r2SCAN+rVV10 shifted to the HSE06 gap gives CsAgUS3 (Cmcm) a calculated onset above band gap of 0.22 eV, an onset of direct absorption at 10 per μm of 2.61 eV, a direct absorption at 589 nm of 0.00 per μm and an efficiency of an ideal solar cell 0.5 μm thick by direct absorption of 12.1 %. r2SCAN+rVV10 shifted to the HSE06 gap predicts that the sodium barium tin telluride Na₂BaSnTe₄ (I4̄2m) has a calculated onset above band gap of 0.88 eV, an onset of direct absorption at 10 per μm of 2.47 eV, a direct absorption at 589 nm of 1.5 per μm and an efficiency of an ideal solar cell 0.5 μm thick by direct absorption of 13.2 %. r2SCAN+rVV10 shifted to the HSE06 gap gives IrPSeS₃ (C2/m) a calculated onset above band gap of 0.26 eV, an onset of direct absorption at 10 per μm of 2.83 eV, a direct absorption at 589 nm of 0.00 per μm and an efficiency of an ideal solar cell 0.5 μm thick by direct absorption of 10.2 %. r2SCAN+rVV10 shifted to the HSE06 gap gives the barium indium aluminum telluride Ba₂InAlTe₅ (Cmc2₁) a calculated onset above band gap of 0.21 eV, an onset of direct absorption at 10 per μm of 2.01 eV, a direct absorption at 589 nm of 13 per μm and an efficiency of an ideal solar cell 0.5 μm thick by direct absorption of 27.7 %. r2SCAN+rVV10 shifted to the HSE06 gap predicts that the silver vanadium selenide Ag₃VSe₄ (Pmn2₁) has a calculated onset above band gap of 0.37 eV, an onset of direct absorption at 10 per μm of 1.57 eV, a direct absorption at 589 nm of 36 per μm and an efficiency of an ideal solar cell 0.5 μm thick by direct absorption of 22.4 %. r2SCAN shifted to the HSE06 gap + spin-orbit coupling gives Pa₂TeCl₈ (C2/m) a calculated onset above band gap of 0.01 eV, an onset of direct absorption at 10 per μm of 2.19 eV and an efficiency of an ideal solar cell 0.5 μm thick by direct absorption of 28.9 %. r2SCAN shifted to the HSE06 gap + spin-orbit coupling predicts that the thallium actinium bismuth sulfide Tl₃Ac₂BiS₆ (C2/m) has a calculated onset above band gap of 0.52 eV, an onset of direct absorption at 10 per μm of 2.26 eV, a direct absorption at 589 nm of 1.7 per μm and an efficiency of an ideal solar cell 0.5 μm thick by direct absorption of 15.2 %. r2SCAN shifted to the HSE06 gap gives the rubidium rhodium oxide Rb₂RhO₄ (C2/m) a calculated onset above band gap of 0.05 eV, an onset of direct absorption at 10 per μm of 2.33 eV, a direct absorption at 589 nm of 0.16 per μm and an efficiency of an ideal solar cell 0.5 μm thick by direct absorption of 19.9 %. r2SCAN+rVV10 shifted to the HSE06 gap predicts that the cesium lithium indium arsenide Cs₂LiInAs₂ (Ibam) has a calculated onset above band gap of 0.30 eV, an onset of direct absorption at 10 per μm of 2.49 eV, a direct absorption at 589 nm of 2.7 per μm and an efficiency of an ideal solar cell 0.5 μm thick by direct absorption of 20.0 %. r2SCAN+U+rVV10 shifted to the HSE06 gap gives the rubidium manganese vanadium chloride RbMnVCl₆ (C2) a calculated onset above band gap of 0.13 eV, an onset of direct absorption at 10 per μm of 5.52 eV, a direct absorption at 589 nm of 0.00 per μm and an efficiency of an ideal solar cell 0.5 μm thick by direct absorption of 5.0 %. r2SCAN shifted to the HSE06 gap gives Ag₃OF (P2₁/c) a calculated onset above band gap of 0.24 eV, an onset of direct absorption at 10 per μm of 1.56 eV, a direct absorption at 589 nm of 20 per μm and an efficiency of an ideal solar cell 0.5 μm thick by direct absorption of 24.5 %. r2SCAN+U shifted to the HSE06 gap predicts that AlFe₂YSr₂O₇ (Ima2) has a calculated onset above band gap of 0.38 eV, an onset of direct absorption at 10 per μm of 4.58 eV, a direct absorption at 589 nm of 0.00 per μm and an efficiency of an ideal solar cell 0.5 μm thick by direct absorption of 8.3 %. r2SCAN shifted to the HSE06 gap predicts that the rubidium lanthanum copper oxide RbLaCuO₃ (C2/m) has a calculated onset above band gap of 0.10 eV, an onset of direct absorption at 10 per μm of 3.39 eV, a direct absorption at 589 nm of 0.00 per μm and an efficiency of an ideal solar cell 0.5 μm thick by direct absorption of 1.7 %. r2SCAN shifted to the HSE06 gap gives K2NaRuF6 (P21/c) a calculated onset above band gap of 1.40 eV, an onset of direct absorption at 10 per μm of 7.40 eV, a direct absorption at 589 nm of 0.00 per μm and an efficiency of an ideal solar cell 0.5 μm thick by direct absorption of 0.3 %. r2SCAN shifted to the HSE06 gap predicts that the rubidium cadmium gallium oxide RbCd₂GaO₄ (I4̄2m) has a calculated onset above band gap of 0.12 eV, an onset of direct absorption at 10 per μm of 3.42 eV, a direct absorption at 589 nm of 0.00 per μm and an efficiency of an ideal solar cell 0.5 μm thick by direct absorption of 12.9 %. r2SCAN shifted to the HSE06 gap predicts that orthorhombic VBaS₃ (Cmc2₁) has a calculated onset above band gap of 0.01 eV, an onset of direct absorption at 10 per μm of 2.21 eV, a direct absorption at 589 nm of 2.5 per μm and an efficiency of an ideal solar cell 0.5 μm thick by direct absorption of 22.8 %. r2SCAN+rVV10 shifted to the HSE06 gap predicts that Mg₂CaSbAs (P3m1) has a calculated onset above band gap of 0.40 eV, an onset of direct absorption at 10 per μm of 2.71 eV, a direct absorption at 589 nm of 1.3 per μm and an efficiency of an ideal solar cell 0.5 μm thick by direct absorption of 18.3 %. r2SCAN shifted to the HSE06 gap predicts that the sodium silver fluoride NaAg₄F₇ (P1) has a calculated onset above band gap of 0.03 eV, an onset of direct absorption at 10 per μm of 1.84 eV, a direct absorption at 589 nm of 43 per μm and an efficiency of an ideal solar cell 0.5 μm thick by direct absorption of 26.2 %. r2SCAN shifted to the HSE06 gap predicts that MgGeIrO₆ (P3̄1c) has a calculated onset above band gap of 0.08 eV, an onset of direct absorption at 10 per μm of 1.82 eV, a direct absorption at 589 nm of 31 per μm and an efficiency of an ideal solar cell 0.5 μm thick by direct absorption of 28.3 %. r2SCAN+rVV10 shifted to the HSE06 gap gives the cesium neptunium selenide Cs₂NpSe₃ (C2/m) a calculated onset above band gap of 0.06 eV, an onset of direct absorption at 10 per μm of 2.42 eV, a direct absorption at 589 nm of 0.97 per μm and an efficiency of an ideal solar cell 0.5 μm thick by direct absorption of 20.0 %. r2SCAN+rVV10 shifted to the HSE06 gap gives C12H4B2Br2Cl4 (C2/c) a calculated onset above band gap of 0.53 eV, an onset of direct absorption at 10 per μm of 3.27 eV, a direct absorption at 589 nm of 0.00 per μm and an efficiency of an ideal solar cell 0.5 μm thick by direct absorption of 3.7 %. r2SCAN shifted to the HSE06 gap gives CuF (I41/amd) a calculated onset above band gap of 0.32 eV, an onset of direct absorption at 10 per μm of 3.22 eV, a direct absorption at 589 nm of 0.00 per μm and an efficiency of an ideal solar cell 0.5 μm thick by direct absorption of 5.4 %. r2SCAN+rVV10 shifted to the HSE06 gap gives the magnesium cadmium selenide Mg₄CdSe₅ (P3m1) a calculated onset above band gap of 0.02 eV, an onset of direct absorption at 10 per μm of 4.32 eV, a direct absorption at 589 nm of 0.00 per μm and an efficiency of an ideal solar cell 0.5 μm thick by direct absorption of 9.0 %. r2SCAN+rVV10 shifted to the HSE06 gap gives PdH₆C₄O₄ (P2₁/m) a calculated onset above band gap of 2.15 eV, an onset of direct absorption at 10 per μm of 5.63 eV, a direct absorption at 589 nm of 0.00 per μm and an efficiency of an ideal solar cell 0.5 μm thick by direct absorption of 0.1 %.